Computed values

H6 K2 Mg1 Ru1 (space group P-3m1, No. 164), calculated at 300 K by DFT-r2SCAN => median heat-carrier speed in the most thermally conductive direction 4.8 km/s